Computed values

Q: What does HSE06 + spin-orbit coupling give for valence-band holes in Ge3Te2Se (space group C2/m)?
A: The max. power factor/τ (Seebeck magnitude ≥ 100 μV/K, T = 300 K) is 5.5 ×10¹⁰ W/(m K² s).

Task: estimate the HSE06 + spin-orbit coupling result for valence-band holes in Sr2AgCuSe2F2 (space group P-4m2).
Answer: peak thermoelectric power factor per relaxation time at 300 K 9.1 ×10¹⁰ W/(m K² s), peak thermoelectric power factor per relaxation time at 600 K 25 ×10¹⁰ W/(m K² s) and peak thermoelectric power factor per relaxation time at 900 K 40 ×10¹⁰ W/(m K² s)

Q: What does r²SCAN + spin-orbit coupling give for electrons as charge carriers in orthorhombic perovskite yttrium indium oxide?
A: The peak thermoelectric power factor per relaxation time at 300 K is 2.6 ×10¹⁰ W/(m K² s), the peak thermoelectric power factor per relaxation time at 600 K is 7.2 ×10¹⁰ W/(m K² s) and the peak thermoelectric power factor per relaxation time at 900 K is 13 ×10¹⁰ W/(m K² s).

Q: What does HSE06 + spin-orbit coupling give for valence-band holes in PdGeS (space group Pca21)?
A: The peak thermoelectric power factor per relaxation time at 300 K is 16 ×10¹⁰ W/(m K² s), the peak thermoelectric power factor per relaxation time at 600 K is 43 ×10¹⁰ W/(m K² s) and the peak thermoelectric power factor per relaxation time at 900 K is 69 ×10¹⁰ W/(m K² s).

Q: What does HSE06 + spin-orbit coupling give for electrons as charge carriers in sodium hexafluoroantimonate(V) (NaSbF6) (space group Fm-3m)?
A: The peak thermoelectric power factor per relaxation time at 300 K is 3.7 ×10¹⁰ W/(m K² s), the peak thermoelectric power factor per relaxation time at 600 K is 10 ×10¹⁰ W/(m K² s) and the peak thermoelectric power factor per relaxation time at 900 K is 17 ×10¹⁰ W/(m K² s).

Q: What does r²SCAN + spin-orbit coupling give for valence-band holes in In2GeTe (space group I-42d) (remark: The undoped crystal's own electrons and holes change the coefficient by 10 μV/K or more up to 10¹⁸ per cm³ at 300 K, up to 10¹⁹ at 600 K and up to 10¹⁹ at 900 K, and the second set's often at heavier doping and lower temperature too. Those values, of which some even have their sign reversed, hang on the gap, and on giving electrons and holes the same relaxation time. r2SCAN usually makes a gap too narrow. HSE06 gives these bands a gap of 0.36 eV)?
A: The max. power factor/τ (Seebeck magnitude ≥ 100 μV/K, T = 300 K) is 5.7 ×10¹⁰ W/(m K² s) and the max. power factor/τ (Seebeck magnitude ≥ 100 μV/K, T = 600 K) is 22 ×10¹⁰ W/(m K² s).

Q: What does HSE06 + spin-orbit coupling give for valence-band holes in Ag2GeS3 (space group Cmc21)?
A: The peak thermoelectric power factor per relaxation time at 300 K is 7.0 ×10¹⁰ W/(m K² s), the peak thermoelectric power factor per relaxation time at 600 K is 20 ×10¹⁰ W/(m K² s) and the peak thermoelectric power factor per relaxation time at 900 K is 33 ×10¹⁰ W/(m K² s).

Task: estimate the r²SCAN + spin-orbit coupling result for electrons in ZnAl2GeN4 (space group I-42m).
Answer: max. power factor/τ (Seebeck magnitude ≥ 100 μV/K, T = 900 K) 11 ×10¹⁰ W/(m K² s)

Task: estimate the HSE06 + spin-orbit coupling result for valence-band holes in vanadium(V) oxide (V2O5) (space group C2/m).
Answer: peak thermoelectric power factor per relaxation time at 300 K 27 ×10¹⁰ W/(m K² s), peak thermoelectric power factor per relaxation time at 600 K 44 ×10¹⁰ W/(m K² s) and peak thermoelectric power factor per relaxation time at 900 K 55 ×10¹⁰ W/(m K² s)

Q: What does HSE06 + spin-orbit coupling give for electrons as charge carriers in HfZr2Pt4Sb4 (space group I-42m)?
A: The peak thermoelectric power factor per relaxation time at 300 K is 8.7 ×10¹⁰ W/(m K² s), the peak thermoelectric power factor per relaxation time at 600 K is 29 ×10¹⁰ W/(m K² s) and the peak thermoelectric power factor per relaxation time at 900 K is 51 ×10¹⁰ W/(m K² s).

Task: estimate the HSE06 + spin-orbit coupling result for valence-band holes in Ba3Ti2O7 (space group Fmm2).
Answer: peak thermoelectric power factor per relaxation time at 300 K 21 ×10¹⁰ W/(m K² s), peak thermoelectric power factor per relaxation time at 600 K 33 ×10¹⁰ W/(m K² s) and peak thermoelectric power factor per relaxation time at 900 K 41 ×10¹⁰ W/(m K² s)

Q: What does HSE06 + spin-orbit coupling give for holes in rock-salt BaTe (space group Fm-3m)?
A: The peak thermoelectric power factor per relaxation time at 300 K is 6.4 ×10¹⁰ W/(m K² s), the peak thermoelectric power factor per relaxation time at 600 K is 25 ×10¹⁰ W/(m K² s) and the peak thermoelectric power factor per relaxation time at 900 K is 48 ×10¹⁰ W/(m K² s).

Task: estimate the r²SCAN + spin-orbit coupling result for valence-band holes in fluorite-type strontium fluoride.
Answer: peak thermoelectric power factor per relaxation time at 300 K 57 ×10¹⁰ W/(m K² s), peak thermoelectric power factor per relaxation time at 600 K 69 ×10¹⁰ W/(m K² s) and peak thermoelectric power factor per relaxation time at 900 K 70 ×10¹⁰ W/(m K² s)

Task: estimate the r²SCAN + spin-orbit coupling result for holes in Sr4CaF10 (space group I4/m).
Answer: peak thermoelectric power factor per relaxation time at 300 K 18 ×10¹⁰ W/(m K² s), peak thermoelectric power factor per relaxation time at 600 K 24 ×10¹⁰ W/(m K² s) and peak thermoelectric power factor per relaxation time at 900 K 25 ×10¹⁰ W/(m K² s)

Q: What does HSE06 + spin-orbit coupling give for electrons as charge carriers in gallium sesquisulfide (Ga2S3) (space group Cm)?
A: The peak thermoelectric power factor per relaxation time at 300 K is 7.2 ×10¹⁰ W/(m K² s), the peak thermoelectric power factor per relaxation time at 600 K is 22 ×10¹⁰ W/(m K² s) and the peak thermoelectric power factor per relaxation time at 900 K is 41 ×10¹⁰ W/(m K² s).

Task: estimate the r²SCAN + spin-orbit coupling result for valence-band holes in BiInO2 (space group P63/mmc) (remark: The undoped crystal's own electrons and holes change the coefficient by 10 μV/K or more up to 10²¹ per cm³ at 300 K, up to 10²¹ at 600 K and up to 10²¹ at 900 K, and the second set's often at heavier doping and lower temperature too. Those values, of which some even have their sign reversed, hang on the overlap, and on giving electrons and holes the same relaxation time. r2SCAN can close a real gap).
Answer: peak thermoelectric power factor per relaxation time at 300 K 0.013 ×10¹⁰ W/(m K² s), peak thermoelectric power factor per relaxation time at 600 K 0.055 ×10¹⁰ W/(m K² s) and peak thermoelectric power factor per relaxation time at 900 K 0.13 ×10¹⁰ W/(m K² s)